Computed values

When C14H16Cl2PtS2 (space group P-1) is calculated with r²SCAN+rVV10, the ΔE_hull is 126 meV per atom, the cohesive energy is 4.69 eV atom⁻¹, the ρ is 2.22 g/cc and the formation energy per atom including spin-orbit coupling is -0.111 eV atom⁻¹.

When RbSnAs (space group P3m1) is calculated with r²SCAN+rVV10, the ΔE_hull is 12 meV per atom, the cohesive energy is 2.93 eV atom⁻¹, the ρ is 4.66 g/cc and the formation energy per atom including spin-orbit coupling is -0.477 eV atom⁻¹.

When glassy 58SiO2–23.5Y2O3–18.5MgO (mol%) is calculated with HSE06 (remark: a learned potential made the glass), the calculated band gap (tail states included) is 5.536 eV.

We ran PBEsol+DMFT at 600 K, paramagnetic on CrZr4O8 (space group P2_12_12) (double counting: following, bands: pbesol, kelvin: 600) and found that its charge gap of the paramagnetic DMFT solution is 0.0 eV, its max. long-lived local moment mz (DMFT, PM phase) is 3.74 μ_B and its largest equal-time local moment along one axis in DMFT is 3.94 μ_B.

When BaSrHgP2 (space group Cmc2_1) is calculated with SevenNet-l3i5 (machine-learned potential), the volume per atom is 29.1 Å³/atom.

We ran r²SCAN shifted to the HSE06 gap on GdHTe (space group P-6m2) and found that its calculated excess of the optical onset over the energy gap is 0.05 eV, its photon energy at which the direct absorption coefficient reaches 10 μm⁻¹ is 2.87 eV, its α_dir(589 nm) is 0.00 per μm and its maximum theoretical PV efficiency for a 0.5-micrometer-thick absorber (direct absorption only) is 14.2 %.

When Ba2InBi4 (space group I4/mmm) is calculated with r²SCAN+rVV10, the magnitude of the In quadrupole coupling constant is 80.6 MHz, the maximum indium nuclear quadrupole resonance (NQR) frequency is 13.4 MHz, the EFG tensor eigenvalue Vzz for Bi is -81.5 ×10²¹ V/m², the asymmetry parameter η of the Bi EFG tensor is 0.51, the magnitude of the Bi quadrupole coupling constant is 832 MHz and the maximum bismuth nuclear quadrupole resonance (NQR) frequency is 136 MHz.

We ran r²SCAN on Sr2RhZrO6 (space group Fm-3m) and found that its Sr 4d PDOS at EF (states/eV/Sr atom) is 0.046, its Rh 4d PDOS at EF (states/eV/Rh atom) is 1.78, its Zr 4d PDOS at EF (states/eV/Zr atom) is 0.025 and its O 2p PDOS at EF (states/eV/O atom) is 0.21.

When WMoO4 (space group P-1) is calculated with r²SCAN+rVV10, the ρ is 8.63 g/cc, the energy relative to competing phases is -11 meV per atom, the cohesive energy is 6.44 eV atom⁻¹ and the density of states at the Fermi level is 0.18 per eV per atom.

When double perovskite LiLa2RuO6 is calculated with r²SCAN and HSE06, the highest polar longitudinal optical phonon frequency is 689 cm-1.

We ran r²SCAN on CaRh2PdC (space group P4/mmm) and found that its reflectivity (450 nm) is 46 %, its reflectivity (550 nm) is 54 %, its reflectivity (633 nm) is 56 % and its reflectivity (650 nm) is 57 %.

When FePa6Cl15 (space group I4/mmm) is calculated with r²SCAN+U+rVV10, the ΔE_hull is 131 meV per atom, the ρ is 5.05 g/cc and the formation energy per atom including spin-orbit coupling is -1.779 eV atom⁻¹.

When the As_Te-P_Te associate in cadmium telluride is calculated with HSE06, the pairing energy (positive means attraction) for Fermi level in the middle of the gap is -0.31 eV, the pairing energy (positive means attraction) for Fermi level at the conduction band minimum is -0.31 eV and the pairing energy (positive means attraction) for neutral pair from neutral constituents is 0.57 eV.

We ran r²SCAN on Y2NiRh (space group Amm2) and found that its spectral width of the hyperbolic regime is 0.00 eV and its average interband contribution to Im(ε) in the 800–2500 nm range is 26.

We ran r²SCAN on CuZn2AlSe4 (space group I-42m) and found that its peak center of the strongest Raman line is 181 cm-1, its percentage share of the strongest Raman line in the spectrum's area is 55, its Raman scattering efficiency of the most intense mode is 1000 ×10⁻⁹ per cm per sr, its total Raman scattering efficiency is 1800 ×10⁻⁹ per cm per sr and its mean ε∞ is 6.71.

We ran r²SCAN+rVV10 on Tb7RhBr12 (space group R-3) and found that its electron DOS mass mde is 6.2 m_e, its effective DOS Nc (T = 300 K) is 3.9e+20 cm^-3, its ΔE to next CB is 0.15 eV, its hole effective mass mp* is 1.7 m_e, its hole density-of-states effective mass is 5.4 m_e and its NV (300 K) is 3.1e+20 cm^-3.

When TaNiPtCu (space group I-4m2) is calculated with r²SCAN, the magnitude of the Ni quadrupole coupling constant is 14.5 MHz, the maximum nickel nuclear quadrupole resonance (NQR) frequency is 7.24 MHz and the asymmetry parameter η of the Cu EFG tensor is 0.00.

We ran r²SCAN on NdPtIn (space group P-62m) and found that its Bader volume averaged over Nd sites is 19.8 Å³, its Bader volume averaged over Pt sites is 27.6 Å³ and its Bader volume averaged over In sites is 21.8 Å³.

We ran r²SCAN on SrIr5Zn7 (space group Imm2) and found that its spectral width of the hyperbolic regime is 0.00 eV and its average interband contribution to Im(ε) in the 800–2500 nm range is 49.

We ran r²SCAN on Ag2Au4Ga (space group C2/m) and found that its Bader volume averaged over Ag sites is 17.1 Å³, its Bader volume averaged over Au sites is 19.6 Å³ and its Bader volume averaged over Ga sites is 12.7 Å³.

When the point defect H_i in BaAsSe3 (space group P2_1/c) (in the growth that favours it most) is calculated with r²SCAN+rVV10 with HSE06 band edges, the formation energy at the VBM for charge state +1 is 0.17 eV, the formation energy at the VBM for charge state 0 is 1.65 eV and the formation energy at the VBM for charge state -1 is 2.91 eV.

We ran GGA-PBEsol on Sc5Ag4Al (space group P4/mmm) (+0.75% biaxial strain in the (100) plane) and found that its volume per atom is 19.4 Å³/atom.

When Ti6RhIr (space group Cmmm) is calculated with r²SCAN, the reflectivity (450 nm) is 48 %, the reflectivity (550 nm) is 59 %, the reflectivity (633 nm) is 61 % and the reflectivity (650 nm) is 61 %.

When triclinic cerium pentaphosphate is calculated with r²SCAN+U, the ΔE_hull is 7 meV per atom and the ρ is 3.13 g/cc. Experimentally, CeP5O14 (P21/c) has a density of 3.5 g/cm³.

We ran r²SCAN on the neutral point defect Y_Cr in YMnCrSi2 (space group I-4m2) (25-atom cell) and found that its DOS within ~0.4 eV of EF is 0.467 states/eV per atom, its DOS spin polarization near EF is -10.77 %, its total spin moment ms of the cell is 4.205 μ_B and its maximum local spin moment is 3.438 μ_B.

When Cu3Ag (space group C2/m) is calculated with r²SCAN, the volume per atom is 12.9 Å³/atom.

When Ba3SrMo4O16 (space group P1) is calculated with r²SCAN (remark: signs depend on the cell's orientation), the e11 component of the piezoelectric stress tensor is 0.00 C m⁻², the e12 component of the piezoelectric stress tensor is 0.03 C m⁻², the e13 component of the piezoelectric stress tensor is -0.05 C m⁻², the e14 component of the piezoelectric stress tensor is -0.04 C m⁻², the e15 component of the piezoelectric stress tensor is 0.02 C m⁻² and the e16 component of the piezoelectric stress tensor is 0.05 C m⁻².

We ran r²SCAN+rVV10 on Rb2PbTh2Te6 (space group C2/m) and found that its Bader volume averaged over Rb sites is 30.8 Å³, its Bader volume averaged over Pb sites is 28.1 Å³, its Bader volume averaged over Th sites is 24.2 Å³ and its Bader volume averaged over Te sites is 51.4 Å³.

When HfAlC (space group Pmma) is calculated with r²SCAN, the enthalpy of formation is -0.69 eV atom⁻¹.

We ran GGA-PBEsol on SrCaGeO4 (space group Cmcm) and found that its Voigt–Reuss–Hill shear modulus is 80.81 GPa, its Hill-averaged Young's modulus is 202.8 GPa, its polycrystalline Poisson's ratio ν (Hill average) is 0.255, its aggregate compressional wave velocity VP is 6.942 km s⁻¹ and its aggregate shear-wave velocity VS is 3.982 km s⁻¹.

When amorphous Bi34Ti7Te59 oxide is calculated with r²SCAN+rVV10 (remark: a learned potential made the glass; this method failed its lab check; its conductivities tend to be low), the harmonic (Allen-Feldman) thermal conductivity at 600 K is 0.557 W/m-K.

When BaSi2O5 (space group C2/c) (at 300 K) is calculated with r²SCAN, the median speed of heat-carrying phonons is 1.9 km s⁻¹.